First-principles data

According to r²SCAN with HSE06 band edges, an Y₅Si₃/Ge (001) Schottky junction has an electron Schottky barrier of 0.22 eV and a hole Schottky barrier of 0.44 eV.
At the r²SCAN+rVV10 with HSE06 band edges level, Pm-3m YMg(110) on F-43m ScPdSb(100), fit 3 (remark: this method failed a lab check: a barrier's change between two metals on one substrate) shows an electron Schottky barrier of 0.427 eV and a hole Schottky barrier of -0.0268 eV.
According to r²SCAN+rVV10 with HSE06 band edges, cubic MgO (100) covered by tetragonal In (110), fit 2 (remark: this method failed a lab check: a barrier's change between two metals on one substrate) has an electron Schottky barrier of 3.74 eV and a hole Schottky barrier of 2.95 eV.
According to r²SCAN+rVV10 with HSE06 band edges, tetragonal ZnSnSb₂ (100) covered by orthorhombic PtGe₂ (101) (remark: this method failed a lab check: a barrier's change between two metals on one substrate) has an electron Schottky barrier of 0.23 eV and a hole Schottky barrier of 0.13 eV.